First-principles data

TmGeO (R-3m) (gap: G0W0, wavelength: 365, period: 100, width: 30, height: 150) was studied in Meep, on r2SCAN with the gap of G0W0 from r2SCAN, where its extinction ratio of the wire-grid polariser at a wavelength of 365 nm equals 23.9 dB and its wire-grid transmittance T at λ = 365 nm equals 66 %. rhombohedral Ca2Pd3Ga (R-3m, No. 166) was studied in SevenNet-0 (machine-learned potential) (remark: without LO-TO splitting), where its highest optical phonon frequency at Γ equals 218 cm-1. orthorhombic BaCa2ZnS4 (Cmcm, No. 63) was studied in r2SCAN, where its Δa/a (%) per 1% ΔV/V equals 0.29, its axial strain εb (%) at a volume strain of 1% equals 0.31 and its % change in c per 1% change in cell volume equals 0.40. InGa2AlO6 (R-3) was studied in PBEsol, where its me* equals 0.26 mₑ.